{"formula": "As3Ca4Cd2PZn2", "sg": "Pm, No. 6", "xc": "MACE-MPA-0 (machine-learned potential)", "unit cell volume [Å³]": 294.2, "number of atoms in the cell": 12}
{"formula": "Al2Cu2NbPd2Ti", "sg": "P-4m2, No. 115", "xc": "DFT-PBEsol", "unit cell volume [Å³]": 114.7, "number of formula units Z": 1}
{"formula": "Ba4CrCuF12", "sg": "C2/m, No. 12", "xc": "PET-OMat-S (machine-learned potential)", "unit cell volume (Z = 2) [Å³]": 603.9}
{"formula": "W2N (ditungsten nitride)", "sg": "I41/amd, No. 141", "xc": "PET-MAD-S 1.6 (machine-learned potential)", "unit cell volume (12 atoms) [Å³]": 144.8}
{"formula": "HfV2O6", "sg": "Pbcn", "xc": "hybrid DFT (HSE06)", "unit cell volume [Å³]": 365.4, "number of atoms in the cell": 36}
{"formula": "VP2O7", "sg": "C2", "xc": "r2SCAN+U", "unit cell volume [Å³]": 222.8, "number of atoms in the cell": 20}
{"formula": "B12PbSn", "sg": "P4/mmm, No. 123", "xc": "PET-MAD-S 1.6 (machine-learned potential)", "unit cell volume [Å³]": 145.0, "number of formula units Z": 1}
{"formula": "InLa3Zn", "sg": "Cmcm, No. 63", "xc": "DFT (r2SCAN)", "unit cell volume [Å³]": 619.8, "number of atoms in the cell": 20, "volume per atom [Å³]": 30.99}
{"formula": "BeTe", "sg": "F-43m", "xc": "hybrid DFT (HSE06)", "unit cell volume [Å³]": 178.4, "number of formula units Z": 4, "volume per atom [Å³]": 22.30}
{"formula": "BaBr2HgO2Pb", "sg": "Cm, No. 8", "xc": "vdW-DF-C09", "unit cell volume [Å³]": 338.9, "number of atoms in the cell": 14, "volume per atom [Å³]": 24.21}
{"formula": "LuPtRh", "sg": "Imma, No. 74", "xc": "MACE-MPA-0 (machine-learned potential)", "unit cell volume (12 atoms) [Å³]": 216.6}
{"formula": "MoCoPd3P5", "sg": "P21", "xc": "r2SCAN+rVV10", "unit cell volume [Å³]": 1178, "number of formula units Z": 8, "volume per atom [Å³]": 14.73}